r2SCAN+U run on K2MnF6 (331) surface (Fm-3m), terminated by half a plane of F over half a plane of KF, half a plane of Mn, half a plane of KF, 2 F, half a plane of F and KF, from the bulk band edges finished: surface ionization energy = 8.90 eV
PBEsol run on Ru3Co2Al5 (P2/m) finished: reflectance at 589 nm = 48.88 %, refractive index at 589 nm = 2.501, refractive index at 193 nm = 2.407, extinction coefficient at 193 nm = 1.861
r2SCAN run on Ba3Hf2O5S2 (I4/mmm), 600 K finished: median speed (heat carriers along the worst direction) = 2.3 km/s, median lifetime (heat carriers along the worst direction) = 20 ps
r2SCAN run on Zr2Cr2Mn15 (Cm) finished: nearest neighbours (Mn–Mn) = 2.45 Å, nearest neighbours (Cr–Mn) = 2.55 Å, nearest neighbours (Cr–Cr) = 2.58 Å, nearest neighbours (Zr–Mn) = 3.00 Å
r2SCAN run on DyCuS2 (Pnma), 300 K finished: cubic forces at classical thermal displacements percent of harmonic = 22, four phonon percent of heat carrying phonons scattering = 18, tunnelling percent of conductivity = 9
r2SCAN run on amorphous Al54Si29Li17 oxide (remark: a learned potential made the glass) finished: static dielectric constant = 6.99
r2SCAN run on BaSrMnZn2As2O2 (I4mm) finished: formation energy = -1.56 eV per atom
PBEsol run on MgZn3Se2Te2 (Amm2) finished: lowest optical phonon at the zone centre (negative if imaginary) = 40.68 cm⁻¹